Computed values

DFT (r2SCAN) gives Ca5MgZn4 (P4/mmm) a plasma frequency of 5.42 eV, a rms Fermi velocity of 6.97 ×10⁵ m/s, a resistivity times mean free path of 12.6 ×10⁻¹⁶ Ω m², a lowest plasma frequency of 5.38 eV, a highest plasma frequency of 5.49 eV and a resistivity times mean free path along best axis of 12.2 ×10⁻¹⁶ Ω m².
r²SCAN with HSE06 band edges gives Zr replacing La in lanthanum monosilicate (La2SiO5) (P2_1/c) (crystallographic site 4e, x/a = 0.01, y/b = 0.12, z/c = 0.23) a zero phonon line (hole capture at charge 0) of 5.26 eV, a relaxation energy (hole capture at charge 0) of 0.85 eV, a mean phonon energy (hole capture at charge 0) of 51 meV, a lower bound on the Huang Rhys factor (hole capture at charge 0) of 16.6, a classical barrier to nonradiative capture (hole capture at charge 0) of 5.70 eV and an emission peak if radiative (hole capture at charge 0) of 4.41 eV.
DFT (r2SCAN) predicts that HfFeRhGa(1 0 0) (F-43m) (HfGa termination above FeRh and, on the other side, FeRh termination above HfGa) has a mean surface energy of 2.20 J/m² and a mean tensile surface stress averaged over directions of 3.6 N/m.
PET-OMat-S (machine-learned potential) gives Rb3AuBr2 (I4/mmm) an energy of formation of -1.34 eV per atom.